| Crystal | Symmetry | Case | Theory | Remark | Surface energy γ [J m-2] |
|---|---|---|---|---|---|
| gamma-zirconium monohydride | P4_2/mmc | (101) face, 10.8 Å thick film | r²SCAN+rVV10 | doubtful: it includes the strain energy of another functional's geometry | 1.82 |
| CaSc2O4 | Cmcm | (130) surface | r2SCAN | - | 1.08 |
| ZnGeAsP | Cc | (010) surface, another cut | r2SCAN | - | 0.80 |
| tetragonal CaLa4N4 | I4/m | (310) face | r2SCAN | - | 0.64 |
| rhombohedral La6IrO12 | R-3 | (0001) face, outermost layer 3 O, subsurface 3 O and 3 La | r2SCAN | - | 0.72 |
| orthorhombic Ba2F5 | Ibam | (121) face | r²SCAN+rVV10 | - | 0.54 |
| rhombohedral Rb2CdSnCl6 | R-3 | (10-10) face, 8.7 Å thick film | LDA | doubtful: it includes the strain energy of another functional's geometry | 0.21 |
| Ca3ZnO4 | P63mc | (11-20) surface | r2SCAN | - | 0.86 |